DFT results

r2SCAN+U predicts that Ca5Co3Si4O16 (P-1) has a volume of the conventional unit cell (28 atoms) of 353.1 Å³.
r2SCAN meta-GGA predicts that Fe5CoNi (Cm) has a volume of the conventional unit cell of 161.4 Å³ and a number of atoms in the cell of 14.
PET-OMAD-S (machine-learned potential) predicts that CsSrBi (P4/nmm) has a volume of the conventional unit cell of 290.9 Å³ and a number of formula units Z of 2.
r2SCAN meta-GGA predicts that LaAu2InO4 (P-1) has a volume of the conventional unit cell (Z = 8) of 999.7 Å³.
r2SCAN+U gives LaVO4 (I41/a) a volume of the conventional unit cell (24 atoms) of 323.3 Å³ and a volume per atom of 13.47 Å³.
rigid-ion Morse (force field) gives Mg2SiGeO6 (R3) a volume of the conventional unit cell (hexagonal axes) of 283.6 Å³ and a number of formula units Z of 3.
r2SCAN+rVV10 gives rocksalt lead telluride a volume of the conventional unit cell (8 atoms) of 273.3 Å³.
rev-vdW-DF2 predicts that ZrMo2S8 (P-3m1) has a volume of the conventional unit cell of 274.7 Å³ and a number of formula units Z of 1.